When trirutile CoSb2O6 is calculated with r2SCAN, the magnetic moment is 0.00 μB/formula unit.

When Sr3Cu2Sc2O5S2 (I4/mmm) is calculated with r2SCAN, the magnetic moment is 0.00 μB/formula unit.

When K2SiB6As (R-3m) is calculated with r2SCAN, the magnetic moment is 0.00 μB/formula unit.

We ran r2SCAN+U on Cu3Os4O12 (P2/m) and found that its magnetic moment is 1.37 μB/formula unit.

When ErAuSn (P63mc) is calculated with r2SCAN (remark: 4f moments left out), the magnetic moment is 0.00 μB/formula unit.

We ran r2SCAN on L10 FePt (P4/mmm) and found that its magnetic moment is 3.52 μB/formula unit.

When RbBaMg3As3 (P4/nmm) is calculated with r2SCAN+rVV10, the magnetic moment is 0.00 μB/formula unit.

We ran PBE+U on LiCrVO4F (P-1) and found that its magnetic moment is 0.00 μB/formula unit.

We ran HSE06 on Ti2FePd9 (P4/mmm) (remark: other calculations of this phase find no net moment) and found that its magnetic moment is 4.62 μB/formula unit.

We ran vdW-DF-cx on CoFe7N2 (P4/mmm) (remark: another spin order may be lower) and found that its magnetic moment is 18.51 μB/formula unit.

When RbCuMnTe2 (F222) is calculated with LDA (remark: another spin order may be lower), the magnetic moment is 5.0 μB/formula unit.

When Ag3BiSe4 (P21/c) is calculated with r2SCAN+rVV10, the magnetic moment is 0.00 μB/formula unit.

When Sr8Al12O24TeSe (P-43m) is calculated with HSE06, the magnetic moment is 0.00 μB/formula unit.

We ran r2SCAN on Zr6FeSn2 (P-62m) and found that its magnetic moment is 0.00 μB/formula unit.

When UPd2Al3 (P6/mmm) is calculated with MS0 (remark: not the ground state), the magnetic moment is 2.19 μB/formula unit.

We ran LDA on Ti2MoCo6Al3 (P4/mmm) (remark: doubtful) and found that its magnetic moment is 0.01 μB/formula unit.

We ran r2SCAN on Hf2Co2Zn3 (C2/m) and found that its magnetic moment is 0.00 μB/formula unit.

We ran r2SCAN on Sc3Mg13 (Amm2) and found that its magnetic moment is 0.00 μB/formula unit.

We ran PBE0 on CsWF7 (R3m) and found that its magnetic moment is 0.00 μB/formula unit.

We ran HISS on K2MnI5 (I4mm) and found that its magnetic moment is 4.0 μB/formula unit.

We ran HSE06+D3 on GdBrCl (R3m) and found that its magnetic moment is 8.00 μB/formula unit.

When CuSiAsS (P3m1) is calculated with HSE06, the magnetic moment is 0.00 μB/formula unit.

We ran HSEsol on MnAsSe4 (P-1) (remark: another spin order may be lower) and found that its magnetic moment is 2.43 μB/formula unit.

We ran r2SCAN on Fe8Co2Zn (C2/m) and found that its magnetic moment is 24.91 μB/formula unit.

When NiAgCu5 (R3m) is calculated with WC, the magnetic moment is 0.22 μB/formula unit.

When WNiB2 (Pmma) is calculated with r2SCAN, the magnetic moment is 0.00 μB/formula unit.

When MgMn2Se3 (Immm) is calculated with r2SCAN, the magnetic moment is 0.00 μB/formula unit.

When Y2V4Ga3C3 (C2/c) is calculated with r2SCAN, the magnetic moment is 0.64 μB/formula unit.

When CrPS4 (C2/m) is calculated with r2SCAN+rVV10 (remark: other calculations of this phase find no net moment), the magnetic moment is 3.0 μB/formula unit.

We ran PBE on Ag2TeS3 (Cc) and found that its magnetic moment is 0.00 μB/formula unit.

When CaMg4Ga2 (Cmmm) is calculated with r2SCAN, the magnetic moment is 0.00 μB/formula unit.

We ran r2SCAN+rVV10 on HfTi2O6 (C2/m) and found that its magnetic moment is 0.00 μB/formula unit.